Computed values

| Formula | Space group | Theory | Exfoliation energy without layer relaxation [meV/Å^2] | Centre-to-centre layer separation in the crystal [Å] | Shortest interatomic distance between layers [Å] |
|---|---|---|---|---|---|
| CsB5O6(OH)4·2H2O | C2/c | r²SCAN+rVV10 | 42.2 | 6.00 | 1.71 |